Q: What does PBEsol+DMFT give for tetragonal Co3Zn (P4/mmm, tetragonal)?
A: The electronic heat capacity coefficient γ is 63.32 mJ/(mol K²).

Task: estimate the PBEsol+DMFT result for orthorhombic Ti2NbCo3 (Amm2, orthorhombic).
Answer: electronic heat capacity coefficient γ 41.634 mJ/(mol K²)

Q: What does PBEsol+DMFT give for V6Hg2N (P4/mmm)?
A: The electronic heat capacity coefficient γ is 33.102 mJ/(mol K²).

Q: What does PBEsol+DMFT give for a (110)-oriented surface of tetragonal Pt4Ni (I4/m, tetragonal) (4.3 Å slab)?
A: The electronic heat capacity coefficient γ is 44.955 mJ/(mol K²).

Task: estimate the PBEsol+DMFT result for HP-LaPdSn (+4.5% [11-20] uniaxial strain, lateral dimensions fixed).
Answer: electronic heat capacity coefficient γ 2.304 mJ/(mol K²)

Task: estimate the PBEsol+DMFT result for a (100)-oriented surface of tetragonal ZrMoN (P4/nmm, tetragonal) (4.8 Å slab).
Answer: electronic heat capacity coefficient γ 10.164 mJ/(mol K²)

Q: What does PBEsol+DMFT give for tetragonal molybdenum(IV) oxide (MoO2) (P4_2/mnm, tetragonal) (at the lattice parameters of VO2)?
A: The electronic heat capacity coefficient γ is 5.511 mJ/(mol K²).

Task: estimate the PBEsol+DMFT result for tetragonal CaCo2B2N (I4/mmm, tetragonal).
Answer: electronic heat capacity coefficient γ 21.600 mJ/(mol K²)

Q: What does PBEsol+DMFT give for trigonal Co2NiPd3 (P3m1, trigonal)?
A: The electronic heat capacity coefficient γ is 173.10 mJ/(mol K²).

Task: estimate the PBEsol+DMFT result for a (100)-oriented surface of tetragonal RhCo2 (P4/nmm, tetragonal) (3.9 Å slab).
Answer: electronic heat capacity coefficient γ 71.58 mJ/(mol K²)

Task: estimate the PBEsol+DMFT result for tetragonal CoPt4Ni (P4/mmm, tetragonal) (+2.25% [100] uniaxial strain, lateral dimensions fixed).
Answer: electronic heat capacity coefficient γ 76.20 mJ/(mol K²)

Q: What does PBEsol+DMFT give for Co5Pt6Cu (Cmmm)?
A: The electronic heat capacity coefficient γ is 212.4 mJ/(mol K²).

Task: estimate the PBEsol+DMFT result for TiBiTe2 (P-6m2).
Answer: electronic heat capacity coefficient γ 11.936 mJ/(mol K²)

Q: What does PBEsol+DMFT give for HfNb2Si2 (P4/mbm)?
A: The electronic heat capacity coefficient γ is 2.510 mJ/(mol K²).

Q: What does PBEsol+DMFT give for rhombohedral Pd3Ni2AgIn2 (R3m, rhombohedral)?
A: The electronic heat capacity coefficient γ is 20.696 mJ/(mol K²).

Task: estimate the PBEsol+DMFT result for IrNi3Cu4 (I4/mmm) (at 15 GPa).
Answer: electronic heat capacity coefficient γ 56.888 mJ/(mol K²)

Task: estimate the PBEsol+DMFT result for Ti3RePd10Cu2 (Pmmm).
Answer: electronic heat capacity coefficient γ 68.29 mJ/(mol K²)

Q: What does PBEsol+DMFT give for tetragonal HfZrNi2Ge4 (P4mm, tetragonal)?
A: The electronic heat capacity coefficient γ is 11.400 mJ/(mol K²).

Q: What does PBEsol+DMFT give for Mg3CuTi4N8 (P1)?
A: The electronic heat capacity coefficient γ is 2.46 mJ/(mol K²).

Q: What does PBEsol+DMFT give for cubic Co3Ge (Fm-3m, cubic)?
A: The electronic heat capacity coefficient γ is 23.936 mJ/(mol K²).

Q: What does PBEsol+DMFT give for tetragonal Ni3Pt (I4/mmm, tetragonal)?
A: The electronic heat capacity coefficient γ is 47.48 mJ/(mol K²).

Task: estimate the PBEsol+DMFT result for L12 VPt3 (under uniaxial strain of -1% in the [111] direction).
Answer: electronic heat capacity coefficient γ 42.44 mJ/(mol K²)

Q: What does PBEsol+DMFT give for the (100) surface of B19 TiAu (Pmma) (13.8 Å film)?
A: The electronic heat capacity coefficient γ is 14.024 mJ/(mol K²).

Q: What does PBEsol+DMFT give for tetragonal CaCoSb2 (P4/nmm, tetragonal)?
A: The electronic heat capacity coefficient γ is 12.908 mJ/(mol K²).

Task: estimate the PBEsol+DMFT result for rhombohedral Al3NiS6 (R-3, rhombohedral) (at the lattice parameters of V3NiS6).
Answer: electronic heat capacity coefficient γ 16.73 mJ/(mol K²)

Q: What does PBEsol+DMFT give for a (11-20)-oriented surface of rhombohedral VZrCN (R-3m, rhombohedral) (4.6 Å slab)?
A: The electronic heat capacity coefficient γ is 3.492 mJ/(mol K²).

Task: estimate the PBEsol+DMFT result for tetragonal Ti4CO2N (P4/mmm, tetragonal).
Answer: electronic heat capacity coefficient γ 12.816 mJ/(mol K²)

Q: What does PBEsol+DMFT give for hexagonal TaIrRh (P6_3/mmc, hexagonal)?
A: The electronic heat capacity coefficient γ is 4.926 mJ/(mol K²).

Task: estimate the PBEsol+DMFT result for tetragonal MgCu2WN4 (I-42m, tetragonal) (under uniaxial strain of +1.5% in the [100] direction).
Answer: electronic heat capacity coefficient γ 10.808 mJ/(mol K²)

Q: What does PBEsol+DMFT give for Cr3Sn (P63/mmc)?
A: The electronic heat capacity coefficient γ is 16.492 mJ/(mol K²).

Q: What does PBEsol+DMFT give for tetragonal CdCrRh2 (P4/mmm, tetragonal)?
A: The electronic heat capacity coefficient γ is 13.628 mJ/(mol K²).

Q: What does PBEsol+DMFT give for monoclinic RhCoNi2Cu2 (Cm, monoclinic)?
A: The electronic heat capacity coefficient γ is 81.54 mJ/(mol K²).